First-principles data

crystal	space group	case	functional	remark	result
C16H18N2O	#2	-	r2SCAN+rVV10 shifted to the HSE06 gap	-	lowest photon energy with direct absorption coefficient α_dir ≥ 1 μm⁻¹ 3.76 eV; calculated blueshift of the absorption onset from the bandgap 0.00 eV; lowest photon energy with direct absorption coefficient α_dir ≥ 10 μm⁻¹ 4.52 eV; direct absorption coefficient at 589 nm 0.00 per μm; ideal solar cell efficiency η (thickness L = 0.5 μm, direct absorption) 0.3 %
Sn2PdCa(100) surface	#63	Sn2PdCa-terminated, with Sn2PdCa beneath	r2SCAN	-	work function Φ 3.91 eV
AgZn4	C2/m	(110) surface, 10.5 Å film	r2SCAN+D4	-	average DOS within approximately ±0.2 eV of the Fermi level 0.279 states/eV per atom
AlZr3	#223	-	r2SCAN	-	net magnetic moment μ 0.10 μB per atom
Sc7O8	#225	-	PBEsol	-	bulk modulus B 172 GPa
AlHf2O	#194	-	MACE-MPA-0 (machine-learned potential)	-	elastic stiffness constant C44 100.3 GPa; Poisson's ratio (Voigt–Reuss–Hill average) 0.322; longitudinal sound velocity vl (polycrystalline) 4.634 km/s; isotropic aggregate VS 2.376 km/s; Debye characteristic temperature from elastic data 316.8 K
pyrite-type OsS2(111) surface	#205	terminated by 3 S, with S beneath, from the bulk band edges	r2SCAN	-	surface ionization energy 6.31 eV
CrTa14Ti	#65	-	r2SCAN	-	net magnetic moment μ 0.01 μB per atom
Sn4Au3Pd	#13	-	r2SCAN	-	N(EF) including spin-orbit coupling 0.40 per eV per atom
Tl2KI3	#71	-	r2SCAN+rVV10	-	⟨q_Bader⟩(K) 0.82 e; ⟨q_Bader⟩(Tl) 0.59 e; ⟨q_Bader⟩(I) -0.67 e
Pb4K3Cl12	#204	-	r2SCAN+rVV10	-	average volume per atom 33.6 Å^3/atom
Zn3PtNb2	#194	-	r2SCAN	-	width of the hyperbolic region 0.00 eV; mean imaginary part of the interband dielectric function from 800 to 2500 nm 50
TlSbTeSe	#160	-	r2SCAN+rVV10	-	6s-projected electron count per Tl site in the occupied bands 1.9; DOS-weighted average of E − E_VBM over occupied Tl 6s states -5.34 eV; 6p-projected electron count per Tl site in the occupied bands 1.1; 5s-projected electron count per Sb site in the occupied bands 1.9; DOS-weighted average of E − E_VBM over occupied Sb 5s states -8.85 eV; 5p-projected electron count per Sb site in the occupied bands 2.6
TiNbVSn	F-43m	-	r2SCAN	-	m(Ti) 1.25 Bohr magnetons; m(Nb) 0.48 Bohr magnetons; m(V) -1.98 Bohr magnetons
TePCl	#156	-	r2SCAN-L	-	effective mass of electrons 0.23 m0
IrHoSi3	#107	-	r2SCAN	-	mean atoms-in-molecules (AIM) basin volume for Ho 15.7 Å^3; mean atoms-in-molecules (AIM) basin volume for Ir 26.4 Å^3; mean atoms-in-molecules (AIM) basin volume for Si 14.1 Å^3
WGe2	#69	-	PBEsol	-	average volume per atom 14.9 Å^3/atom
Zn4Ni2Ca3	#12	-	r2SCAN	-	ε2 at 0.5 eV excluding the intraband (Drude) term 79; ε2 at 0.75 eV excluding the intraband (Drude) term 45; ε2 at 1 eV excluding the intraband (Drude) term 30; ε2 at 1.25 eV excluding the intraband (Drude) term 26; ε2 at 1.5 eV excluding the intraband (Drude) term 19; ε2 at 2 eV excluding the intraband (Drude) term 14
SnPtTe(100) surface	#29	13.0 Å thick film	r2SCAN	-	average nearest-neighbor distance 2.638 Å; vertical distance between the film's topmost and bottommost nuclei 11.56 Å; closest atom–atom distance 2.553 Å
betaII-MnLi2SiO4(120) surface	-	Li-terminated, with MnO, O and LiO beneath	r2SCAN+U	-	site-projected magnetic moment of the outermost Mn atoms 3.96 Bohr magnetons
Zn6AgTa	#123	-	PET-MAD-S 1.6 (machine-learned potential)	-	ΔHf -0.02 eV atom⁻¹
Cu2PtCo(110) surface	#99	3.8 Å thick film	r2SCAN	-	average DOS within approximately ±0.2 eV of the Fermi level 0.622 states/eV per atom; maximum site-projected spin moment 2.145 Bohr magnetons
ZrS	#129	(110) in-plane biaxial strain of +1.6%, no out-of-plane cell relaxation	rev-vdW-DF2	doubtful	mean Fermi velocity ⟨vF⟩ 4.613 10⁵ m/s
NaLiGeBr4	Imma	-	r2SCAN+rVV10	-	mean atoms-in-molecules (AIM) basin volume for Na 9.0 Å^3; mean atoms-in-molecules (AIM) basin volume for Li 4.0 Å^3; mean atoms-in-molecules (AIM) basin volume for Ge 17.8 Å^3; mean atoms-in-molecules (AIM) basin volume for Br 40.0 Å^3
Bi3Ca5F	#140	C on the Bi site (CBi), Wyckoff position 8h (0.34, 0.84, 0), at the chemical potential limit most favourable to the defect	r2SCAN+rVV10 with HSE06 band edges	-	formation energy in the 0 charge state with the Fermi level at the valence band maximum 2.39 eV; formation energy in the -1 charge state with the Fermi level at the valence band maximum 2.40 eV
double perovskite Ca3TeO6	-	neutral O-site vacancy (VO), Wyckoff position 4e at (0.17, 0.18, 0.45), O-rich limit	r2SCAN	-	defect formation energy without geometry optimisation 4.76 eV; total moment difference (final − initial) 0.0 Bohr magnetons
AuCu2Sc	#59	-	r2SCAN	-	single-crystal elastic constant C11 206 GPa; single-crystal elastic constant C12 99.2 GPa; single-crystal elastic constant C13 75.6 GPa; single-crystal elastic constant C22 181 GPa; single-crystal elastic constant C23 105 GPa; single-crystal elastic constant C33 193 GPa
NH5VBP2O9	#14	-	r2SCAN+U	-	2p-projected electron count per B site in the occupied bands 1.1; DOS-weighted average of E − E_VBM over occupied B 2p states -8.31 eV; 3p-projected electron count per P site in the occupied bands 1.1; DOS-weighted average of E − E_VBM over occupied P 3p states -6.90 eV; 2p-projected electron count per O site in the occupied bands 5.0; DOS-weighted average of E − E_VBM over occupied O 2p states -4.70 eV
UBa2F8	#139	-	r2SCAN+U	-	saturation magnetization 0.10 T
MoPr2Te4O14	#2	-	r2SCAN	-	valence-band separation Ev1 − Ev2 0.03 eV
Nb2Zr2C3	#166	-	r2SCAN	-	bulk modulus B 227 GPa
Cu5Bi2B4O14	#2	-	r2SCAN	-	effective mass of electrons 15.00 m0